Simulation summary

Crystal  Symmetry  Theory  Unit-cell volume [Å³]  Number of atoms in the cell
calcium yttrium aluminum oxide (CaY2AlO)  P4/mmm, #123  SevenNet-0 (machine-learned potential)  107.6  5